Simulation summary

Q: What does MS0 give for SrTa2O6 in P4/mmm?
A: The unit cell volume (Z = 1) is 123.6 Å³ and the volume per atom is 13.74 Å³.

Q: What does MACE-MPA-0 (machine-learned potential) give for NbW in Pm-3m?
A: The unit cell volume is 34.11 Å³ and the number of formula units Z is 1.

Q: What does r2SCAN meta-GGA give for LiLa2YHfTiO9 in P-1?
A: The unit cell volume is 374.1 Å³ and the number of formula units Z is 2.

Task: estimate the DFT (PBEsol) result for BaMgF4 in Cmcm.
Answer: unit cell volume (Z = 4) 341.1 Å³

Task: estimate the HSE06 hybrid DFT result for Th4TiGe4MoN14 in P1.
Answer: unit cell volume (Z = 1) 339.6 Å³

Q: What does DFT (PBEsol) give for Fe7Pd in I4/mmm?
A: The unit cell volume is 187.6 Å³, the number of formula units Z is 2 and the volume per atom is 11.73 Å³.

Task: estimate the r2SCAN meta-GGA result for NbV2Si in Cmcm.
Answer: unit cell volume (16 atoms) 233.4 Å³ and volume per atom 14.59 Å³

Task: estimate the DFT-LDA result for TaWVC3 in R3.
Answer: unit cell volume (hexagonal axes, 18 atoms) 182.3 Å³

Task: estimate the rev-vdW-DF2 result for HfPtS4 in P1.
Answer: unit cell volume (24 atoms) 493.5 Å³

Task: estimate the r²SCAN+rVV10 result for SnC2N2O2 in P-1.
Answer: unit cell volume (Z = 2) 208.1 Å³ and volume per atom 14.86 Å³

Q: What does DFT (PBEsol) give for FeGa2 in Fm-3m (remark: not the ground state; doubtful)?
A: The unit cell volume (Z = 4) is 176.5 Å³ and the volume per atom is 14.71 Å³.

Task: estimate the r²SCAN+rVV10 result for KLiAgI3 in P2_1/m.
Answer: unit cell volume (Z = 2) 407.0 Å³ and volume per atom 33.92 Å³

Task: estimate the DFT-LDA result for InGa2As3 in Imm2.
Answer: unit cell volume (Z = 2) 285.2 Å³ and volume per atom 23.76 Å³

Q: What does r²SCAN+D4 give for GeIBr in Pmmn?
A: The unit cell volume is 198.0 Å³ and the number of formula units Z is 2.

Q: What does DFT (PBEsol) give for Pd6CuAu in P2/m?
A: The unit cell volume (Z = 1) is 116.1 Å³ and the volume per atom is 14.51 Å³.

Task: estimate the r2SCAN meta-GGA result for Ca3Y2C10 in C2/m.
Answer: unit cell volume 445.8 Å³ and number of atoms in the cell 30

Q: What does PET-OMAD-S (machine-learned potential) give for ordered CdTe0.5Se0.5 in P-4m2?
A: The unit cell volume (4 atoms) is 124.4 Å³.

Task: estimate the PET-OMATPES (a learned potential that was trained on r²SCAN), at its own relaxed structure and not DFT's result for TaMn2 in P63/mmc.
Answer: unit cell volume 162.2 Å³ and number of formula units Z 4

Task: estimate the r2SCAN meta-GGA result for Ga5AlP4As2 in P3m1.
Answer: unit cell volume 256.6 Å³ and number of atoms in the cell 12

Task: estimate the r²SCAN+U result for Y11CuW12O48 in P1.
Answer: unit cell volume (72 atoms) 931.7 Å³

Q: What does r2SCAN meta-GGA give for ScSnN in P-6m2?
A: The unit cell volume (6 atoms) is 104.7 Å³.

Q: What does DFT (PBEsol) give for Mg2ZrGeN4 in Pmn21?
A: The unit cell volume (16 atoms) is 205.1 Å³ and the volume per atom is 12.82 Å³.

Task: estimate the DFT (PBEsol) result for BeY2As2Te in P-6m2.
Answer: unit cell volume 171.9 Å³ and number of atoms in the cell 6

Q: What does r2SCAN meta-GGA give for Zn5Se4Te in I4/mmm?
A: The unit cell volume (20 atoms) is 396.6 Å³.